## trigonal ZrMn₂O₆ (space group P3̄1m)
MACE-MPA-0 (machine-learned potential) results
remark: not the ground state
lowest zone-center optical phonon frequency (negative if imaginary): 144.1 cm^-1

## orthorhombic Er₃GaS₆ (space group Cmc2₁), temperature: 300 K
r²SCAN results
median mean free path of heat-carrying phonons: 64 nm
median vg (heat carriers): 2.4 km/s
median heat-carrier lifetime: 25 ps

## triclinic Ta₉Te₈ (space group P1)
r²SCAN results
average Bader volume per Ta atom: 16.8 Å3
average Bader volume per Te atom: 32.1 Å3

## monoclinic RuInO₄ (space group P2₁/c), biaxially strained by +1.5% in the (001) plane
PBEsol+DMFT results
largest screened d-shell local moment in the paramagnetic phase: 2.302 μB
maximum short-time (τ = 0) d-shell moment: 2.638 μB

## tetragonal CeAu₂Ga₂ (space group I4/mmm)
LDA results
formation enthalpy: -0.58 eV/atom

## triclinic Ir₄PdB₄ (space group P1̄)
r²SCAN results
average interband contribution to Im(ε) in the 800–2500 nm range: 29

## monoclinic BiGa₂Al(BO₃)₄ (space group C2)
r²SCAN results
average Bader volume per Bi atom: 16.4 Å3
average Bader volume per Ga atom: 6.8 Å3
average Bader volume per Al atom: 3.3 Å3
average Bader volume per B atom: 1.4 Å3
average Bader volume per O atom: 12.7 Å3

## orthorhombic La₃GaO₆ (space group Cmc2₁)
r²SCAN results
r2SCAN band gap without spin-orbit coupling: 4.45 eV

## monoclinic Ba₈AlSn₂ (space group C2/m), 119Sn Mössbauer spectrum
r²SCAN results
isomer shift at Sn nuclei (CaSnO₃ or SnO₂ standard): 1.94 mm/s

## tetragonal niobium(V) fluoride (space group P4/n)
r2SCAN+D3(BJ) results
theoretical density: 3.930 g/cc
mean nearest-neighbor separation: 1.869 Å
lattice parameter a: 6.164 Å
c: 4.179 Å
mean bond length between the Nb site and its 5 nearest neighbours: 1.870 Å
experiment: NbF5 (monoclinic, C2/m): density 3.54 g/cm³ (single crystal)

## monoclinic zirconium oxide, (Fᵢ + N_O) complex
HSE06 results
remark: N_O–F_i(+6) can rearrange into a lower defect; the host may rearrange around N_O–F_i(+6); N_O–F_i(+6) may not be converged; N_O–F_i can rearrange into a lower defect
metastable (+6/+5) level relative to the valence band maximum: 0.76 eV
metastable (+6/+5) level's depth below the conduction band minimum: 4.45 eV

## rhombohedral La₂PTe (space group R3̄m)
r2SCAN+rVV10 results
modulus of elasticity in shear: 38.5 GPa
Young modulus: 97.2 GPa
Poisson's ratio: 0.26
theoretical density: 5.94 g/cc
K: 68.7 GPa
AU: 1.5

## hexagonal niobium(II) sulfide(213̄1) surface (space group P6̄m2), S-terminated, with Nb beneath
r²SCAN results
electron work function: 4.64 eV

## kesterite Cu₂HgSnS₄
PBEsol results
theoretical density: 5.688 g/cc
mean nearest-neighbor separation: 2.334 Å
lattice parameter a: 5.503 Å
c: 11.08 Å
mean bond length between the S site and its 4 nearest neighbours: 2.394 Å
experiment: Cu2HgSnS4 (tetragonal, I-42m): density 5.56 g/cm³ (directly measured, not X-ray)

## a-Nb₀.₆Zr₀.₄O₂.₃/4H-SiC gate stack
r2SCAN with hybrid band edges results
remark: a learned potential made the glass
valence band offset (VBO, hole barrier): 2.15 eV

## orthorhombic Ca₂GeSe₄ (space group Ama2)
TASK results
calculated VBM–CBM gap: 2.52 eV

## rhombohedral CsCo₂MnBr₈ (space group R3̄)
r2SCAN+U+rVV10 results
calculated band gap of the insulating spin channel: 3.83 eV

## orthorhombic NbWCu₂Al₄ (space group C222), ordered C222 structure
SOGGA results
remark: doubtful: it includes the strain energy of another functional's geometry
energy relative to the C2 ordering: 1.626 meV per atom

## tetragonal MnCo₂GaC (space group P4/mmm)
r²SCAN results
per-atom electron population of the occupied Mn(3d) states: 5.7
band center ε_3d − EF of occupied Mn states: -2.68 eV
per-atom electron population of the occupied Co(3d) states: 7.7
band center ε_3d − EF of occupied Co states: -2.54 eV
per-atom electron population of the occupied Ga(4s) states: 1.3
band center ε_4s − EF of occupied Ga states: -7.55 eV

## monoclinic Na₂Pb₃S₄ (space group C2/m), temperature: 300
Boltzmann equation in r2SCAN+rVV10 results
lattice thermal conductivity (κxx + κyy + κzz)/3 at 300 K (r2SCAN, BTE): 1.01 W/(m·K)
minimum principal component of κph(300 K) from the BTE at the r²SCAN level: 0.68 W/(m·K)
r2SCAN Boltzmann-transport lattice thermal conductivity anisotropy (highest/lowest direction) at 300 K: 1.87
average phonon broadening relative to mode frequency at 300 K from the BTE with the r2SCAN functional: 7.39 %
off-diagonal share of the lattice thermal conductivity at 300 K from r2SCAN Boltzmann transport: 27.55 %

## orthorhombic La₂TiO₅ (space group Pnma), temperature: 300 K
r²SCAN results
median mean free path of heat-carrying phonons: 16 nm
median vg (heat carriers): 2.8 km/s
median heat-carrier lifetime: 5.6 ps

## α-PdBi₂
r²SCAN results
C44: 22.7 GPa
C55: 11.4 GPa
C66: 21.6 GPa
C15: -1.0 GPa
C25: -1.3 GPa
C35: -1.7 GPa

## orthorhombic In₂WO₆ (space group Pnnm)
r²SCAN results
Pugh ratio (K/G): 2.54
longitudinal speed of sound: 5.12 km/s
transverse sound velocity: 2.60 km/s
average sound velocity: 2.92 km/s
θ_Debye: 366 K
minimum lattice thermal conductivity κ_min: 1.0 W/(m·K)

## B2 IrAl (space group Pm3̄m), temperature: 600 K
r²SCAN results
remark: metallic, and in good metals electrons carry most of the heat; by r2SCAN, their part is 230 W/(m K) at 300 K; the lattice part leaves out scattering by electrons, so may be too high
lattice thermal conductivity (kL): 18 W/(m·K)
lattice contribution to thermal conductivity in the isotopically pure limit: 18 W/(m·K)
lattice thermal conductivity of a polycrystal with 100 nm grains: 13 W/(m·K)
thermal diffusivity α (lattice only): 5.9 mm²/s
volumetric heat capacity at constant volume: 3.00 MJ/(m³ K)
specific-heat-weighted anharmonic phonon linewidth in percent of frequency: 0.91

## Sr2Zn7Si (space group P-4m2)
r²SCAN results
imaginary dielectric function ε2 (interband only) at 3 eV: 11
imaginary dielectric function ε2 (interband only) at 5 eV: 4.9

## orthorhombic YCoSi₃ (space group Cmmm)
r²SCAN results
free-carrier plasma frequency: 3.74 eV
square root of the mean-square Fermi velocity: 4.11 ×10⁵ m/s
ρλ: 15.9 ×10⁻¹⁶ Ω m²
smallest intraband plasma frequency: 2.77 eV
largest principal plasma frequency: 4.30 eV
electrical resistivity times electron mean free path (ρ·λ) for transport along the best axis: 12.2 ×10⁻¹⁶ Ω m²

## monoclinic C₄H₂KN₃O (space group P2₁/c)
r2SCAN+rVV10 results
remark: without LO-TO splitting
highest-frequency Γ mode without LO–TO splitting: 3625 cm^-1

## hexagonal zirconium disilicide (space group P6₂22)
r²SCAN results
R at λ = 450 nm: 51 %
R at λ = 550 nm: 53 %
R at λ = 633 nm: 52 %
R at λ = 650 nm: 52 %

## rhombohedral K₃Au₃Sb₂ (space group R3̄m), Sr_Au center
r2SCAN+rVV10 with HSE06 band edges results
remark: further charges may be stable
(+1/0) level relative to the valence band maximum: 1.38 eV
(+1/0) level's depth below the conduction band minimum: 0.01 eV

## tetragonal Ba₆InAl (space group I4/mmm)
r²SCAN results
density of states at the Fermi energy: 0.70 per eV per atom

## tetragonal Cu₃Mn₃O₈ (space group P4₃2₁2)
r2SCAN+U results
formation energy relative to the convex hull: 9 meV per atom
theoretical density: 5.61 g/cc

## monoclinic Na₂ZnHf₂Se₆ (space group C2/m)
r2SCAN+rVV10 results
Zn–Se nearest-neighbor distance: 2.62 Å
Hf–Se nearest-neighbor distance: 2.66 Å
Na–Se nearest-neighbor distance: 2.94 Å